DFT results

KO12Sb3Zn4 (space group R3) by r²SCAN (remark: signs depend on the cell's orientation) → piezoelectric charge coefficient d11 -4.0 pC/N, piezoelectric charge coefficient d14 -0.6 pC/N, piezoelectric charge coefficient d15 -0.6 pC/N, piezoelectric charge coefficient d22 2.0 pC/N, piezoelectric charge coefficient d31 0.5 pC/N, piezoelectric charge coefficient d33 -0.7 pC/N